First-principles data

Ru2 Si1 Y2 [C2/c] by r²SCAN => field gradient Vzz (Si) -4.42 ×10²¹ V/m², field gradient's asymmetry (Si) 0.36
Au1 In3 Pt1 Sc3 [P$\bar{6}$] by r²SCAN => field gradient Vzz (Sc) 3.16 ×10²¹ V/m², field gradient's asymmetry (Sc) 0.46, quadrupole coupling size (Sc) 16.8 MHz, highest NQR line (Sc) 3.52 MHz, field gradient Vzz (In) -9.13 ×10²¹ V/m², field gradient's asymmetry (In) 0.32
As1 Cs1 Mg1 S3 [P2$_1$/m] by r2SCAN+rVV10 => field gradient Vzz (Cs) -9.44 ×10²¹ V/m², field gradient's asymmetry (Cs) 0.40, quadrupole coupling size (Cs) 0.783 MHz, highest NQR line (Cs) 0.165 MHz, field gradient Vzz (As) -15.9 ×10²¹ V/m², field gradient's asymmetry (As) 0.07
I8 Rb1 Tl2 Zr1 [P$\bar{1}$] by r2SCAN+rVV10 => field gradient Vzz (Zr) 2.02 ×10²¹ V/m², field gradient's asymmetry (Zr) 0.75, quadrupole coupling size (Zr) 8.58 MHz, highest NQR line (Zr) 2.37 MHz